First-principles data

According to r2SCAN+U+rVV10, CsMn<sub>2</sub>InBr<sub>6</sub> (cesium manganese indium bromide) (space group C2/c) has a total magnetic moment per formula unit of 0.00 μB.
At the RPBE level, NaNiO<sub>2</sub> (sodium nickel oxide) (space group P6<sub>3</sub>/mmc) (remark: another spin order may be lower) shows a total magnetic moment per formula unit of 1.0 μB.
At the r2SCAN meta-GGA level, the Co-Ni compound Co<sub>2</sub>Ni<sub>5</sub> (space group C2/c) shows a total magnetic moment per formula unit of 7.43 μB.
According to r2SCAN meta-GGA, RhPd14Sb (space group Amm2) has a total magnetic moment per formula unit of 4.30 μB.
According to r2SCAN meta-GGA, Hf<sub>9</sub>Ta<sub>7</sub>N<sub>24</sub> (hafnium tantalum nitride) (space group P2) has a total magnetic moment per formula unit of 0.00 μB.
According to MN15-L, the Co-Ni-Al compound Co<sub>2</sub>NiAl<sub>2</sub> (space group R3m) (remark: another spin order may be lower) has a total magnetic moment per formula unit of 3.18 μB.
According to r2SCAN meta-GGA, SrFeOsO<sub>6</sub> (strontium iron osmium oxide) (space group P312) has a total magnetic moment per formula unit of 2.00 μB.
According to r2SCAN meta-GGA, the Ca-Ti-Ag compound CaTi<sub>5</sub>Ag (space group C2/m) has a total magnetic moment per formula unit of 0.00 μB.
At the r2SCAN+rVV10 level, B<sub>2</sub>SeS<sub>2</sub> (space group C2) shows a total magnetic moment per formula unit of 0.00 μB.
At the HSEsol level, K<sub>2</sub>AgI<sub>3</sub> (potassium silver iodide) (space group Pnma) shows a total magnetic moment per formula unit of 0.00 μB.
According to DFT (PBEsol), Mn2Pd3Ag5Au (space group Cm) (remark: another spin order may be lower) has a total magnetic moment per formula unit of 8.59 μB.